Calculated properties

## MnFeZn4 (Immm)
HSE12 results
calculated bandgap: 0.0 eV

## KZnAs (P-6m2)
r2SCAN+rVV10 results
first moment of the normalized potassium partial phonon density of states: 114 cm-1
first moment of the normalized zinc partial phonon density of states: 152 cm-1
first moment of the normalized arsenic partial phonon density of states: 146 cm-1

## Nb2O5 (100) [C2/c] on a BaSb2O6 (10-11) [P-31m] substrate
r2SCAN+rVV10 results
interface separation energy: 1.13 J/m^2
minimum interfacial distance: 1.97 angstrom
interfacial dipole energy: 0.647 eV

## PtNi2Si3 (P4/mmm)
r2SCAN+rVV10 results
mean density of states in a window of roughly ±0.2 eV centred on EF: 0.217 states/eV per atom